Simulation summary

* ScW₅Mo₆ (space group Immm): DFT-r2SCAN shortest W–Mo distance 2.70 Å, shortest Sc–Mo distance 2.77 Å
* Sr₂AlTaO₆ (space group P4/mmm): r2SCAN with spin–orbit coupling spin-orbit-induced spin splitting in the valence band 0.00 meV, VB spin-splitting coefficient α 0.00 eV Å, conduction-band spin splitting 0.00 meV, coefficient α of the linear-in-k spin splitting in the conduction band 0.00 eV Å
* ordered Ba₀.₅Sr₀.₂₅Ca₀.₂₅ (space group Cmmm): DFT-r2SCAN magnetic moment 0.00 Bohr magnetons per atom
* CoGaGe (space group F-43m): DFT-r2SCAN CIELAB lightness L* 74, CIELAB red-green coordinate a* 0.00, CIELAB b* (+ yellow, − blue) -1, C* (CIELAB color) 1